Computed values

## AgMoCl6 (space group R-3)
r2SCAN+U+rVV10 results
theoretical band gap of the insulating spin channel: 2.09 eV

## PtRaAsO6 (space group P312, #149)
DFT (r2SCAN) results
theoretical band gap of the insulating spin channel: 2.74 eV